We ran DFT (r2SCAN) on BaIrIn [C2/m, #12] and found that its wavelength of the dip in R(λ) is 520 nm and its reflectivity at the dip is 38 %.
When CaRh<sub>6</sub>Sb<sub>4</sub> [P-6m2, #187] is calculated with DFT (r2SCAN), the wavelength of the dip in R(λ) is 650 nm and the reflectivity at the dip is 49 %.
We ran DFT (r2SCAN) on V2MnCoIr2Ga2 [P-4m2] and found that its wavelength of the dip in R(λ) is 630 nm and its reflectivity at the dip is 47 %.
We ran DFT (r2SCAN) on Mg2Ga2Sn [P4/mbm] and found that its wavelength of the dip in R(λ) is 390 nm and its reflectivity at the dip is 68 %.
We ran DFT (r2SCAN) on Y<sub>5</sub>Rh<sub>2</sub>Ir [Pbam, #55] and found that its wavelength of the dip in R(λ) is 600 nm and its reflectivity at the dip is 46 %.
When BaAg<sub>2</sub>In<sub>4</sub> [Cmmm, #65] is calculated with DFT (r2SCAN), the wavelength of the dip in R(λ) is 390 nm and the reflectivity at the dip is 71 %.
We ran DFT (r2SCAN) on Eu<sub>2</sub>NiH<sub>6</sub> [I4/mmm, #139] and found that its wavelength of the dip in R(λ) is 620 nm and its reflectivity at the dip is 12 %.
When Sc<sub>2</sub>PdAl<sub>8</sub> [P4/mmm, #123] is calculated with DFT (r2SCAN), the wavelength of the dip in R(λ) is 700 nm and the reflectivity at the dip is 52 %.
We ran DFT (r2SCAN) on BaMgGe<sub>2</sub> [Pnma, #62] and found that its wavelength of the dip in R(λ) is 670 nm and its reflectivity at the dip is 39 %.
We ran DFT (r2SCAN) on CaB<sub>12</sub> [Fm-3m, #225] and found that its wavelength of the dip in R(λ) is 470 nm and its reflectivity at the dip is 34 %.
We ran DFT (r2SCAN) on La2Pd3Ga4Sn [P-4m2] and found that its wavelength of the dip in R(λ) is 740 nm and its reflectivity at the dip is 52 %.
When La<sub>2</sub>ZrIr<sub>3</sub>Ge<sub>4</sub> [P-4m2, #115] is calculated with DFT (r2SCAN), the wavelength of the dip in R(λ) is 610 nm and the reflectivity at the dip is 43 %.
When ZrNbN<sub>2</sub> [Pbcm, #57] is calculated with DFT (r2SCAN), the wavelength of the dip in R(λ) is 670 nm and the reflectivity at the dip is 32 %.
When VMo<sub>4</sub> [C2/m, #12] is calculated with DFT (r2SCAN), the wavelength of the dip in R(λ) is 430 nm and the reflectivity at the dip is 56 %.
When ordered ScHf<sub>1.5</sub>Zr<sub>0.5</sub>N<sub>3</sub> [C2/m, #12] is calculated with DFT (r2SCAN), the wavelength of the dip in R(λ) is 430 nm and the reflectivity at the dip is 5 %.
When GdPt<sub>2</sub>In [P6<sub>3</sub>/mmc, #194] is calculated with DFT (r2SCAN), the wavelength of the dip in R(λ) is 410 nm and the reflectivity at the dip is 41 %.
We ran DFT (r2SCAN) on Heusler Ni<sub>2</sub>ZrIn [Fm-3m, #225] and found that its wavelength of the dip in R(λ) is 540 nm and its reflectivity at the dip is 40 %.
We ran r²SCAN+rVV10 on LaSn<sub>2</sub>Te<sub>4</sub> [Cmcm, #63] and found that its wavelength of the dip in R(λ) is 480 nm and its reflectivity at the dip is 45 %.
When KRhPaS3 [Cmcm] is calculated with DFT (r2SCAN), the wavelength of the dip in R(λ) is 480 nm and the reflectivity at the dip is 25 %.
We ran DFT (r2SCAN) on Ti<sub>3</sub>RhIr<sub>2</sub> [Cmmm, #65] and found that its wavelength of the dip in R(λ) is 480 nm and its reflectivity at the dip is 52 %.
When Pd<sub>3</sub>In<sub>8</sub>Ga [Pm-3m, #221] is calculated with DFT (r2SCAN), the wavelength of the dip in R(λ) is 720 nm and the reflectivity at the dip is 66 %.
We ran DFT (r2SCAN) on HfCo<sub>4</sub>Zn [F-43m, #216] and found that its wavelength of the dip in R(λ) is 480 nm and its reflectivity at the dip is 50 %.
When HfTi<sub>2</sub>Ni [P4/mmm, #123] is calculated with DFT (r2SCAN), the wavelength of the dip in R(λ) is 470 nm and the reflectivity at the dip is 46 %.
We ran DFT (r2SCAN) on Ti<sub>4</sub>Mn<sub>3</sub>Pt [Pmmm, #47] and found that its wavelength of the dip in R(λ) is 520 nm and its reflectivity at the dip is 52 %.
We ran DFT (r2SCAN) on Y<sub>2</sub>PtAu [P2<sub>1</sub>/m, #11] and found that its wavelength of the dip in R(λ) is 390 nm and its reflectivity at the dip is 37 %.
We ran DFT (r2SCAN) on Mn2GaAl [P4/mmm] and found that its wavelength of the dip in R(λ) is 410 nm and its reflectivity at the dip is 45 %.
When NaYPd<sub>6</sub>O<sub>8</sub> [Pm-3, #200] is calculated with DFT (r2SCAN), the wavelength of the dip in R(λ) is 550 nm and the reflectivity at the dip is 30 %.
We ran r²SCAN+rVV10 on BaPdBi2 [Cmmm] and found that its wavelength of the dip in R(λ) is 390 nm and its reflectivity at the dip is 35 %.
We ran DFT (r2SCAN) on Y3Rh4 [R-3] and found that its wavelength of the dip in R(λ) is 460 nm and its reflectivity at the dip is 43 %.
When Mg<sub>3</sub>Ru<sub>2</sub>PtSn<sub>3</sub> [P-62m, #189] is calculated with DFT (r2SCAN), the wavelength of the dip in R(λ) is 480 nm and the reflectivity at the dip is 40 %.
When Y<sub>5</sub>CS<sub>5</sub> [C2/m, #12] is calculated with DFT (r2SCAN), the wavelength of the dip in R(λ) is 460 nm and the reflectivity at the dip is 18 %.
We ran DFT (r2SCAN) on PtSi<sub>2</sub> [Pnnm, #58] and found that its wavelength of the dip in R(λ) is 730 nm and its reflectivity at the dip is 30 %.